DFT results

[PBE+U] monoclinic GdBaBr5 in No. 15: cell volume = 884.0 Å³, number of formula units Z = 4
[rigid-ion Morse (force field)] rhombohedral SrTiO3 (strontium titanate) in No. 148: unit cell volume (hexagonal axes) = 410.8 Å³, number of formula units Z = 6
[r2SCAN] cubic Gd2O3 (gadolinium oxide) in No. 206: cell volume V (80 atoms) = 1260 Å³
[PBEsol] tetragonal CuRu2Ti3 in No. 123: cell volume V = 84.40 Å³, number of atoms in the cell = 6
[r2SCAN+U] rhombohedral SnFeCo2O6 in No. 146: volume of the unit cell (hexagonal axes) = 309.6 Å³, number of formula units Z = 3
[PBE] PrNiSi2 in Cmcm: cell volume V (16 atoms) = 282.1 Å³
[r2SCAN+SOC] tetragonal Ru3NbTaCa in No. 139: volume of the conventional unit cell (24 atoms) = 412.9 Å³
[r2SCAN] trigonal Be2Co3V in No. 164: conventional cell volume (12 atoms) = 115.7 Å³
[r2SCAN+D4] triclinic Ta2Sb3S4 in No. 2: unit cell volume (Z = 4) = 859.3 Å³, volume per atom = 23.87 Å³
[r2SCAN] Ta6Al7 in R-3m: volume of the conventional unit cell (hexagonal axes) = 626.3 Å³, number of atoms in the cell = 39
[r2SCAN+U] orthorhombic MoCrCaO4 in No. 59: volume of the conventional unit cell (Z = 4) = 352.0 Å³
[r2SCAN] monoclinic CdMg2Te3 in No. 9: unit-cell volume (24 atoms) = 820.6 Å³
[PBEsol] orthorhombic Al3Co5Fe4 in No. 44: cell volume V (Z = 2) = 266.1 Å³, volume per atom = 11.09 Å³
[MACE-MPA-0+D3(BJ) (machine-learned potential)] MoSSe in P63mc: volume of the unit cell = 112.9 Å³, number of atoms in the cell = 6
[r2SCAN] Ti3NiZn2 in P4mm: unit cell volume = 87.90 Å³, number of formula units Z = 1
[PBEsol] monoclinic VScP2O8 in No. 12: conventional cell volume = 267.8 Å³, number of atoms in the cell = 24, volume per atom = 11.16 Å³